DFT results

When Cs<sub>2</sub>PdAuO<sub>4</sub> (Amm2) is calculated with r2SCAN, the net moment per formula unit is 1.00 μB.
We ran HSE06 on Al(SeO<sub>4</sub>)F (C2/c) and found that its net moment per formula unit is 0.00 μB.
We ran r2SCAN on Sr<sub>2</sub>EuCaMg<sub>2</sub> (I4/mmm) (remark: not the ground state) and found that its net moment per formula unit is 7.80 μB.
When MnNbS<sub>4</sub> (P2/m) is calculated with LDA (remark: doubtful: it relaxed to a cell whose proportions differ from the given one's by over 8%), the net moment per formula unit is 1.75 μB.
When Mg6Sn10IrSbO30 (Cm, no. 8) is calculated with HSE06, the net moment per formula unit is 0.00 μB.
When Ni2AlSi3 (Pn-3m) is calculated with r2SCAN, the net moment per formula unit is 0.00 μB.
When TiAu<sub>2</sub> (I4/mmm) is calculated with rVV10 (remark: in its own antiferromagnetic order), the net moment per formula unit is 0.00 μB.
We ran r2SCAN on Ti<sub>3</sub>N (P6<sub>3</sub>22) and found that its net moment per formula unit is 0.00 μB.
We ran r2SCAN on Be<sub>2</sub>Si<sub>2</sub>As<sub>3</sub>P (C2) and found that its net moment per formula unit is 0.00 μB.
When VSe2Br2 (P-1) is calculated with r²SCAN+rVV10, the net moment per formula unit is 0.00 μB.
We ran PBEsol on ZnVF<sub>5</sub> (C2/c) (remark: other calculations of this phase find no net moment) and found that its net moment per formula unit is 2.00 μB.
When Mn<sub>2</sub>OsC<sub>6</sub>As<sub>6</sub> (P-31m) is calculated with HSE06 (remark: another spin order may be lower), the net moment per formula unit is 10.00 μB.